Simulation summary

[r2SCAN+rVV10] film of GeTe (111) [Fm3̄m] on SrGa₄O₇ (110) [C2/c]: work of separation per unit area = 0.95 J/m^2, shortest interatomic distance across the interface = 1.85 angstrom, interfacial dipole = 1.06 eV
[r2SCAN+rVV10] film of FeAl₃Si₂ (001) [Pbcn] on TlInSe₂ (211) [I4/mcm] (remark: this method failed a lab check: work of separation): work of separation per unit area = 1.20 J/m^2
[r2SCAN+rVV10] film of GeTe (111) [Fm3̄m] on Rb₂S₃ (110) [Cmc2₁]: work of separation per unit area = 0.379 J/m^2, shortest interatomic distance across the interface = 2.42 angstrom, interfacial dipole = 1.19 eV
[r2SCAN+rVV10] Ir(111) on Pt2Si(101) (ThH2 structure): interface separation energy = 3.22 J/m^2, min(W_sep, 2γ_metal) = 3.22 J/m^2, Young's contact angle = 84 deg, interlayer distance at the interface = 2.17 angstrom
[r2SCAN+rVV10] film of CoSn (0001) [P6/mmm] on InSb (111)A [F4̄3m] (remark: this method failed a lab check: work of separation): work of separation per unit area = 2.39 J/m^2
[r2SCAN+rVV10] film of LiBr (100) [Fm3̄m] on Cu₂HgSiTe₄ (001) [I4̄2m]: work of separation per unit area = 0.219 J/m^2, shortest interatomic distance across the interface = 3.03 angstrom, interfacial dipole = -0.369 eV
[r2SCAN+rVV10] Ir(001) on VN(001) (rock salt structure): interface separation energy = 3.23 J/m^2, min(W_sep, 2γ_metal) = 3.23 J/m^2, Young's contact angle = 95 deg, interlayer distance at the interface = 1.88 angstrom
[r2SCAN+rVV10] film of WSi₂ (001) [I4/mmm] on KAs (001) [P2₁2₁2₁] (remark: this method failed a lab check: work of separation): work of separation per unit area = 0.60 J/m^2
[r2SCAN+rVV10] film of LaPt₂ (110) [Fd3̄m] on Au (110) [Fm3̄m], coincidence cell 4: work of separation per unit area = 2.84 J/m^2, shortest interatomic distance across the interface = 2.68 angstrom, contact potential difference = -2.26 eV
[r2SCAN+rVV10] film of WO₃ (001) [P4/nmm] on MgAs₄ (100) [P4₁2₁2]: work of separation per unit area = 0.74 J/m^2, shortest interatomic distance across the interface = 2.01 angstrom, interfacial dipole = 1.88 eV
[r2SCAN+rVV10] film of PrCd (100) [Pm3̄m] on PbI₂ (0001) [P6₃mc] [4H polytype] (remark: this method failed a lab check: work of separation): work of separation per unit area = 1.28 J/m^2
[r2SCAN+rVV10] R-3c Ga2O3(0001) on Pnnm RuP2(010): work of separation per unit area = 0.537 J/m^2, shortest interatomic distance across the interface = 1.64 angstrom, interfacial dipole = -1.61 eV